Simulation summary

crystal	space group	case	theory	result	lab value
CdSe (cadmium(II) selenide)	P6_3/m	-	r2SCAN+rVV10	phonon entropy at 50 K 20.2 J/(mol K); phonon entropy at 100 K 41.8 J/(mol K); phonon entropy at 200 K 71.4 J/(mol K); phonon entropy at 298 K 90.4 J/(mol K); phonon entropy at 600 K 124.6 J/(mol K); phonon entropy at 1000 K 150.0 J/(mol K)	CdSe (hexagonal, P63mc): standard entropy = 83.3 J/(mol K) (298 K)
CuAu4In4	I-42m	-	r²SCAN	hull distance 81 meV/atom; energy of cohesion 3.19 eV per atom; density of states at the Fermi level 0.32 per eV per atom; γ_bare 6.84 mJ/(mol K²); density 11.11 g/cm3; formation energy with SOC -0.166 eV per atom	-
TiAgGa	P6_3/mmc	(0001) in-plane biaxial strain of +1%	PBEsol+DMFT	coefficient of the T-linear term in the electronic heat capacity 10.215 mJ/(mol K²)	-
PdCuIn4	P4/mmm	-	r²SCAN	hull distance 2 meV/atom; energy of cohesion 3.22 eV per atom; density of states at the Fermi level 0.34 per eV per atom; γ_bare 4.86 mJ/(mol K²); density 8.19 g/cm3	-